Formula	Space group	Theory	Wavelength (dip in reflectance) [nm]	Reflectance (dip in reflectance) [%]
Rh<sub>2</sub>InSi<sub>2</sub>	I4/mmm	r2SCAN meta-GGA	560	41
Er5Pt2Bi	I4/mcm	r2SCAN meta-GGA	490	37
La<sub>6</sub>Mg<sub>23</sub>Bi	Fm-3m	r2SCAN meta-GGA	420	55
Sr<sub>2</sub>PtCu	R3m	r2SCAN+rVV10	490	33
ScZrGe	P4/nmm	r2SCAN meta-GGA	700	45
ZrFe<sub>6</sub>Sn<sub>6</sub>	P6/mmm	r2SCAN meta-GGA	480	47
ErAgSi	P-62m	r2SCAN meta-GGA	570	45
Sr<sub>2</sub>ZrIr<sub>4</sub>Ge<sub>3</sub>	P-4m2	r2SCAN meta-GGA	530	37
Sc<sub>2</sub>Pd<sub>3</sub>Al	P-3m1	r2SCAN meta-GGA	410	27
Sc2TiPtN	P4/mmm	r2SCAN meta-GGA	500	39
Rh<sub>5</sub>Pd	P4/mmm	r2SCAN meta-GGA	400	75
Cu5ZnIn2	P4/mmm	r2SCAN meta-GGA	660	44